First-principles data

At the r2SCAN+rVV10 level, monoclinic MgH2F4 (P21/c) shows a lowest optical vibration at Γ of 89 cm⁻¹ and a highest vibration at Γ, with the longitudinal shift of 2941 cm⁻¹. At the r2SCAN+rVV10 level, Cs4MgGe3Cl12 (R3m) shows a lowest optical vibration at Γ of -32 cm⁻¹ and a highest vibration at Γ, with the longitudinal shift of 318 cm⁻¹. At the r2SCAN+rVV10 level, tetragonal Cs3YF6 (I4/mmm) shows a lowest optical vibration at Γ of -125 cm⁻¹ and a highest vibration at Γ, with the longitudinal shift of 504 cm⁻¹. At the r2SCAN+rVV10 level, cubic KCaF3 (Pm-3m) shows a lowest optical vibration at Γ of -32 cm⁻¹ and a highest vibration at Γ, with the longitudinal shift of 540 cm⁻¹. At the r2SCAN+rVV10 level, Na2HfSe3 (C2/m) shows a lowest optical vibration at Γ of 56 cm⁻¹ and a highest vibration at Γ, with the longitudinal shift of 246 cm⁻¹. At the r2SCAN+rVV10 level, CsInO (R3m) shows a lowest optical vibration at Γ of 60 cm⁻¹, a highest vibration at Γ, with the longitudinal shift of 419 cm⁻¹, a lowest polar vibration of 60 cm⁻¹ and a static birefringence of 0.97. According to r2SCAN+rVV10, rhombohedral SrAg2Sn2Te4 (R-3m) has a lowest optical vibration at Γ of 24 cm⁻¹ and a highest vibration at Γ, with the longitudinal shift of 160 cm⁻¹. According to r2SCAN+D4, orthorhombic Bi2TeO6 (Cmce) has a lowest optical vibration at Γ of -116 cm⁻¹ and a highest vibration at Γ, with the longitudinal shift of 823 cm⁻¹. According to r2SCAN+rVV10, orthorhombic LaBi3S6 (Pmc21) has a lowest optical vibration at Γ of 16 cm⁻¹, a highest vibration at Γ, with the longitudinal shift of 304 cm⁻¹ and a mean frequency of the polar vibrations of 36 cm⁻¹. At the r2SCAN+rVV10 level, cubic Lu2CdTe4 (Fd-3m) shows a lowest optical vibration at Γ of 37 cm⁻¹ and a top vibration frequency of 175 cm⁻¹. At the r2SCAN+rVV10 level, trigonal WPo3O9 (P-3) shows a lowest optical vibration at Γ of 43 cm⁻¹, a highest vibration at Γ, with the longitudinal shift of 863 cm⁻¹ and a least principal static permittivity of 14.77. According to r2SCAN+rVV10, monoclinic Pb2SnF6 (P2/c) has a lowest optical vibration at Γ of 26 cm⁻¹, a highest vibration at Γ, with the longitudinal shift of 442 cm⁻¹ and a least principal static permittivity of 15.66.